compound  space group  method  result
manganese molybdenum oxide (MnMo₂O₈)  P-1  r2SCAN+U+rVV10  hole density of states mass 4.7 m_e; effective density of valence states at 300 K 2.6e+20 per cm³; distance to the next valence band of its spin 0.13 eV
CuP₄S₃Br  P-1  r2SCAN+rVV10  hole density of states mass 2.6 m_e; effective density of valence states at 300 K 1.1e+20 per cm³; distance to the next valence band 0.03 eV